When hexagonal Cr1 Hf1 Mo2 N4 (P-6m2, hexagonal) (P-6m2 order with 14% unlike pairs) is calculated with r2SCAN (remark: doubtful: it includes the strain energy of another functional's geometry), the energy relative to the P3m1 ordering is -0.034 meV/atom.